GW (G₀W₀@r2SCAN) gives beta-LaSc3(BO3)4 [R32] a quasiparticle residue at the top of the valence band of 0.78. GW (G₀W₀@r2SCAN) gives RuMgO4 [P2/c] a quasiparticle residue at the top of the valence band of 0.65 and a QP renormalization factor Z_CBM of 0.66. GW (G₀W₀@r2SCAN) predicts that kesterite SnZnAg2Te4 has a quasiparticle residue at the top of the valence band of 0.73 and a QP renormalization factor Z_CBM of 0.75. GW (G₀W₀@r2SCAN) gives Pb5ZrTi4O15 [Cmm2] a quasiparticle residue at the top of the valence band of 0.77 and a calculated band gap including spin-orbit coupling of 3.58 eV. GW (G₀W₀@r2SCAN) gives InCd2AgS4 [I-42m] a quasiparticle residue at the top of the valence band of 0.76 and a QP renormalization factor Z_CBM of 0.80. GW (G₀W₀@r2SCAN) gives Pt3MnO6 [Cmmm] a quasiparticle residue at the top of the valence band of 0.72 and a QP renormalization factor Z_CBM of 0.73. GW (G₀W₀@r2SCAN) predicts that GaAgSeS [I2_12_12_1] has a quasiparticle residue at the top of the valence band of 0.76 and a QP renormalization factor Z_CBM of 0.80. GW (G₀W₀@r2SCAN) gives TaCu3Se2S2 [Cmm2] a quasiparticle residue at the top of the valence band of 0.73 and a QP renormalization factor Z_CBM of 0.76. GW (G₀W₀@r2SCAN) gives Cu3PS4 [I-42m] a quasiparticle residue at the top of the valence band of 0.71 and a QP renormalization factor Z_CBM of 0.76.